Calculated properties

Q: What does r2SCAN give for orthorhombic YbAuSn (Imm2, #44)?
A: The first-neighbor distance r(Au–Sn) is 2.73 angstrom, the first-neighbor distance r(Yb–Au) is 3.11 angstrom and the first-neighbor distance r(Yb–Sn) is 3.11 angstrom.

Task: estimate the r2SCAN+rVV10 result for monoclinic Tl₂ZnI₄ (P2₁, #4).
Answer: first-neighbor distance r(Zn–I) 2.61 angstrom and first-neighbor distance r(Tl–I) 3.46 angstrom

Q: What does r2SCAN give for tetragonal Ta₂Nb₂Tc (I4/mmm, #139)?
A: The first-neighbor distance r(Ta–Tc) is 2.76 angstrom and the minimum Nb–Nb interatomic distance is 2.80 angstrom.

Task: estimate the r2SCAN result for monoclinic TiPd₂Au₃ (P2₁/m, #11).
Answer: first-neighbor distance r(Ti–Pd) 2.72 angstrom, first-neighbor distance r(Pd–Au) 2.75 angstrom and minimum Au–Au interatomic distance 2.78 angstrom

Task: estimate the r2SCAN result for orthorhombic Ba₂RhPt (Amm2, #38).
Answer: first-neighbor distance r(Rh–Pt) 2.54 angstrom, first-neighbor distance r(Ba–Rh) 3.04 angstrom and first-neighbor distance r(Ba–Pt) 3.15 angstrom

Q: What does r2SCAN give for Eu3GaO6 (Cmc21)?
A: The first-neighbor distance r(Ga–O) is 1.83 angstrom and the first-neighbor distance r(Eu–O) is 2.23 angstrom.

Task: estimate the r2SCAN result for orthorhombic tripotassium phosphate (Pnma, #62).
Answer: first-neighbor distance r(P–O) 1.55 angstrom and first-neighbor distance r(K–O) 2.56 angstrom

Task: estimate the r2SCAN result for VCr6Mn2 (C2/m).
Answer: minimum Cr–Cr interatomic distance 2.45 angstrom, first-neighbor distance r(Cr–Mn) 2.55 angstrom and first-neighbor distance r(V–Mn) 2.57 angstrom